Simulation summary

Crystal	Space group	System	Functional	Remark	Result
trigonal HgMnTeO$_{6}$	#149	-	r²SCAN+U	-	field gradient's asymmetry (Mn) 0.00; field gradient Vzz (Te) 4.50 ×10²¹ V/m²; field gradient's asymmetry (Te) 0.00
triclinic Tl$_{2}$CuNp$_{3}$O$_{12}$	#2	-	r²SCAN+U	-	energy above hull 74 meV/atom; density 7.13 g/cm³; formation energy with spin-orbit coupling -2.326 eV/atom
PuBr3-type neodymium(III) bromide	-	electron carriers	r²SCAN + SOC	-	highest power factor over relaxation time (300 K) 4.5 ×10¹⁰ W/(m K² s); highest power factor over relaxation time (600 K) 13 ×10¹⁰ W/(m K² s); highest power factor over relaxation time (900 K) 23 ×10¹⁰ W/(m K² s)
Mg2Si5N8	Cc	at 300 K	DFT-r2SCAN	-	median free path (heat carriers) 170 nm; median speed (heat carriers) 5.6 km/s; median lifetime (heat carriers) 20 ps
triclinic K$_{4}$Ni(N$_{3}$)$_{6}$·2H$_{2}$O	#2	-	DFT-r2SCAN	-	nearest neighbours (O–H) 0.97 Å; nearest neighbours (N–N) 1.16 Å; nearest neighbours (Ni–N) 2.09 Å; nearest neighbours (K–N) 2.71 Å; nearest neighbours (K–O) 2.77 Å
SrAu2Ag2	I4/mmm	(100) surface, 6.2 Å film	DFT-r2SCAN	doubtful	density of states within about 0.2 eV of the Fermi level 0.400 states/eV per atom
orthorhombic MgCd$_{2}$S$_{3}$	#44	aluminum-for-magnesium substitution, at the defect's most favorable μ limit	r²SCAN with HSE06 band edges	-	formation energy with Fermi level in mid gap -0.71 eV
Hg6Se2Te3S	C2	-	DFT-PBEsol	-	lowest optical phonon at the zone centre (negative if imaginary) -50.05 cm⁻¹
hexagonal YHfNi$_{2}$Si$_{2}$	#187	-	DFT-r2SCAN	-	bulk modulus 138 GPa
SrGa2PaI8	P2/m	-	r²SCAN+rVV10	-	other spins edge below the valence band top 0.35 eV; other spins edge above the conduction band bottom 0.53 eV
triclinic C$_{18}$H$_{13}$ClN$_{2}$O	#2	-	r²SCAN+rVV10	-	electron effective mass 4.80 m_e
YAg6F12	R-3	-	DFT-r2SCAN	-	elastic constant (C11) 70.0 GPa; elastic constant (C12) 47.2 GPa; elastic constant (C13) 59.0 GPa; elastic constant (C33) 97.8 GPa; elastic constant (C44) 14.8 GPa; elastic constant (C14) -0.7 GPa
6H-strontium manganese trioxide	-	-	r²SCAN+U	-	electron density of states mass 7.3 m_e; effective density of conduction states at 300 K 4.9e+20 per cm³; distance to the next conduction band of its spin 0.00 eV; hole mass 1.6 m_e; hole density of states mass 1.5 m_e; effective density of valence states at 300 K 4.7e+19 per cm³
PdCu2Au	Fm-3m	-	DFT-r2SCAN	-	formation energy -0.1 eV/atom
Ba2TaWO6	Fm-3m	-	r²SCAN+U	-	magnetic moment 0.0 μB/atom
tetragonal UPdSb$_{2}$	#129	+3% isotropic strain within the (001) plane	HSE12s	-	theoretical band gap 0.0 eV
rhombohedral lithium ytterbium sulfide	#166	-	DFT-r2SCAN	-	colour CIELAB (L*) 44; colour CIELAB (a*) 0.00; colour CIELAB (b*) -5; colour CIELAB (C*) 5
Ra₂YbPuO₆	Fm3̄m, no. 225	-	r²SCAN+U	-	energy above hull 0.0 meV/atom; density 9.68 g/cm³
tetragonal Ca$_{2}$VO$_{4}$	#122	temp. 300 K	r²SCAN+U	-	isochoric heat capacity 2.18 MJ/(m³ K)
hexagonal Nb$_{4}$InC$_{2}$P	#187	-	DFT-r2SCAN	-	states at the Fermi level per eV per atom of its element (Nb 4d) 0.74; states at the Fermi level per eV per atom of its element (In 5s) 0.042; states at the Fermi level per eV per atom of its element (In 5p) 0.21; states at the Fermi level per eV per atom of its element (C 2p) 0.11; states at the Fermi level per eV per atom of its element (P 3p) 0.096
cubic TaRuAs	#216	-	DFT-PBEsol	-	hole mass (harmonic mean over directions) 0.625 m_e; shear modulus (Hill average) 71.08 GPa; Young's modulus (Hill average) 191.6 GPa; elastic constant C11 284.7 GPa; elastic constant C12 172.7 GPa
monoclinic Tc$_{3}$Se$_{4}$I	#14	tellurium-for-iodine substitution	DFT-HSE06	-	transition level above valence band (0/-1) 1.17 eV; transition level below conduction band (0/-1) 0.28 eV
Sc(0001) on a fluorite-structured CaF$_{2}$(110) substrate	-	-	r²SCAN+rVV10	-	spacing 2.37 Å
tetragonal PdNiGe	#129	uniaxially strained by -0.5% along [001]	DFT-HSE06	-	theoretical band gap 0.0 eV